First-principles data

r²SCAN gives tetragonal Ca4Sc2Ga4O13 (space group I-42m, no. 121) a conventional cell volume of 758.6 Å³ and a number of formula units Z of 2.
r²SCAN predicts that hexagonal Ba3Ca4H12Br2 (space group P-6, no. 174) has a cell volume of 345.7 Å³, a number of formula units Z of 1 and a volume per atom of 16.46 Å³.
PBEsol predicts that tetragonal MnCd2 (space group P4/mmm, no. 123) (remark: not the ground state) has a cell volume (3 atoms) of 63.29 Å³.
PBEsol gives orthorhombic BaSrLa2Pt8 (space group Immm, no. 71) a unit cell volume of 560.3 Å³, a number of formula units Z of 2 and a volume per atom of 23.34 Å³.
PBEsol predicts that Pt2Mo-type VNi2 (space group Immm) has a cell volume V (Z = 2) of 65.93 Å³.
vdW-DF-cx+U gives rhombohedral MgZn3Te4 (space group R3m, no. 160) a unit cell volume (hexagonal axes) of 704.3 Å³ and a number of formula units Z of 3.
PBEsol predicts that tetragonal Ru5Co4Ni (space group P4/m, no. 83) has a unit-cell volume of 117.8 Å³ and a number of formula units Z of 1.
r²SCAN gives rhombohedral Ta4Mo3 (space group R3m, no. 160) a unit cell volume (hexagonal axes) of 354.9 Å³ and a number of formula units Z of 3.
MACE-MPA-0+D3(BJ) (machine-learned potential) predicts that monoclinic Ba2SiO2S2 (space group P21/m, no. 11) has a unit cell volume of 307.8 Å³ and a number of formula units Z of 2.
r2SCAN+U gives monoclinic AlCrCl6 (space group C2, no. 5) a unit cell volume (16 atoms) of 376.8 Å³.
HSE06 predicts that orthorhombic ordered Ga0.5Al1.5O3 (space group Imm2, no. 44) has a unit cell volume (80 atoms) of 761.6 Å³.
r2SCAN+rVV10 gives Au3Zn3Ga4 (space group Im-3m) a unit cell volume of 703.6 Å³ and a number of atoms in the cell of 40.